Within SevenNet-0 (machine-learned potential), orthorhombic CrCu3Al2 (Cmmm, #65) is found to have an E_f of -0.1 eV/atom.

Within r²SCAN, an isolated Ge solute atom in tetragonal Fe5Ir4 (I4/mmm, #139) is found to have a solution enthalpy ΔH_sol of germanium of -0.31 eV, a dissolution energy of germanium at saturation of 0.11 eV and a relaxation volume of the Ge solute of 0.1 Å3.

tetragonal CuInSiTe4 (I-4, #82) was studied in HSE06+SOC, where its Seebeck coefficient at zero doping and 900 K with 1/τ(E) ∝ DOS(E) equals 324 μV/K.

rhombohedral K7SrGd2B15O30 (R32, #155) was studied in r²SCAN, where its m* of holes parallel to the (001) plane equals 3.5 m_e and its hole effective mass along the c axis equals 3.7 m_e.

The (101) surface of ScIrO4 (P2/c) was studied in r²SCAN, where its workfunction equals 6.3 eV.

Within HSE06+SOC, free carriers (electrons) in orthorhombic Ba2BN2F (Pnma, #62) is found to have a thermopower at 300 K for a doping level of 1e+18 cm⁻³ of -512 μV/K, a thermopower at 300 K for a doping level of 1e+19 cm⁻³ of -319 μV/K, a thermopower at 300 K for a doping level of 1e+20 cm⁻³ of -166 μV/K and a thermopower at 300 K for a doping level of 1e+21 cm⁻³ of -64 μV/K.

A (021)-oriented surface of orthorhombic Fe2Al2SiB6 (Cmmm, #65) was studied in PBEsol, where its workfunction equals 4.8 eV.

Within r²SCAN, iron diffusing interstitially in corundum alumina (3+ charge state, unpaired electrons: 1) (remark: 1 of the search's elastic bands or relaxations gave no result, which could hide a lower path; If the spin changes on the way, to 3 unpaired electrons, the barrier in r2SCAN in the smaller cell could be as low as 3.35 eV; If the spin changes on the way, to 5 unpaired electrons, the barrier in r2SCAN could be as low as 2.87 eV; In HSE06 the form with 5 unpaired electrons is 0.38 eV lower, and its own barrier is 2.80 eV; this method missed its lab check) is found to have an E_m along [0 0 1] of 3.75 eV.

A mercury-for-sodium substitution in trigonal Na2SnF6 (sodium hexafluorostannate) (P-31m, #162) (1 out of 6) was studied in r²SCAN+rVV10, where its ΔE_sub equals 5.2 eV.

Within r²SCAN, CaYZn2Al2 (P-3m1) is found to have a principal EFG component V_zz at the Ca site of -1.66 ×10²¹ V/m², an electric field gradient asymmetry η at the calcium nucleus of 0.00, a magnitude of e²qQ/h at the Ca site of 1.63 MHz, a highest ν_NQR(Ca) of 0.350 MHz, a principal EFG component V_zz at the Y site of 1.00 ×10²¹ V/m² and an electric field gradient asymmetry η at the yttrium nucleus of 0.00.

Within r²SCAN, monoclinic Rb3Ac2PuO6 (C2/m, #12) is found to have a V/N of 20 Å³ per atom.

Within r²SCAN+rVV10, C2H7N7O3 (Fdd2) is found to have an average atomic basin volume of carbon from Bader analysis of 7.2 Å3, an average atomic basin volume of hydrogen from Bader analysis of 4.1 Å3, an average atomic basin volume of oxygen from Bader analysis of 16.3 Å3 and an average atomic basin volume of nitrogen from Bader analysis of 12.1 Å3.

Within r²SCAN shifted to the HSE06 gap, YAgS2 (P-421m) is found to have a long-wavelength refractive index of 2.56, a high-frequency dielectric constant of 6.56, an optical constant n at 589 nm of 2.76, a long-wavelength refractive-index anisotropy of 0.090, a birefringence at 589 nm of 0.094 and a direct absorption edge (α = 1 μm⁻¹) of 2.81 eV.

orthorhombic TiMn3Ir4 (Cmmm, #65) was studied in SCAN, where its volumetric mass density equals 14.94 g/cc and its total DOS at the Fermi energy equals 0.43 per eV per atom.

Within r²SCAN+rVV10, monoclinic Au2ZrTe3 (C2/m, #12) is found to have a second-order elastic constant C46 of 1.1 GPa.

orthorhombic HoNiSn (Pnma, #62) was studied in r²SCAN, where its ε″ (interband, 0.5 eV) equals 33, its ε″ (interband, 0.75 eV) equals 18, its ε″ (interband, 1 eV) equals 19, its ε″ (interband, 1.25 eV) equals 19, its ε″ (interband, 1.5 eV) equals 19 and its ε″ (interband, 2 eV) equals 15.

tetragonal In4AlAs5 (I-4, #82) was studied in HSE06, where its calculated minimum direct band gap equals 0.863 eV and its hole conductivity effective mass (directional harmonic mean) equals 0.119 m_e.

Within r²SCAN+rVV10, MgPuI4 (P2/m) is found to have a calculated energy gap E_g in the insulating spin channel of 3.57 eV.

Within r²SCAN, orthorhombic CmSeCl (Pnma, #62) is found to have an E_f of -2.3 eV/atom.

Within r²SCAN+U, rhombohedral K4CeHo3O8 (R-3m, #166) is found to have an energy above the ground-state hull of 12 meV atom⁻¹, a volumetric mass density of 5.85 g/cc and a net magnetisation (Ho-4f moments not included) of 1 μB per formula unit.

Within r²SCAN+rVV10, triclinic CsBi2S4 (P-1, #2) is found to have a principal EFG component V_zz at the Cs site of 7.75 ×10²¹ V/m², an electric field gradient asymmetry η at the cesium nucleus of 0.24, a magnitude of e²qQ/h at the Cs site of 0.643 MHz and a highest ν_NQR(Cs) of 0.137 MHz.

Within r²SCAN, orthorhombic ScCoGa4 (Cmcm, #63) (remark: metallic, and in good metals electrons carry most of the heat) is found to have a B/G of 2.25, a longitudinal elastic wave velocity (v_l) of 5.01 km/s, a transverse sound velocity of 2.65 km/s, a mean acoustic wave velocity of 2.96 km/s, a Debye temperature of 352 K and a κ_L,min of 0.92 W/m-K.

Within r²SCAN+rVV10, ZrTe2(0001) on top of rhombohedral Al2O3(0001) is found to have a minimum interfacial distance of 3.09 angstrom and an interfacial dipole shift of -0.528 eV.

Within r²SCAN+rVV10, Cs2PbCl2F2 (I4/mmm) is found to have a Cs 5p orbital occupancy per atom of 6.0, an occupied Cs 5p band centre relative to the VBM of -7.08 eV, a Pb 6s orbital occupancy per atom of 1.9, an occupied Pb 6s band centre relative to the VBM of -5.74 eV, a Pb 6p orbital occupancy per atom of 0.8 and an occupied Pb 6p band centre relative to the VBM of -3.68 eV.